Calculated properties

Q: What does r2SCAN+rVV10 give for rhombohedral Li2O6OsZn (space group R3, No. 146)?
A: The magnetic moment is 0.00 μB per formula unit.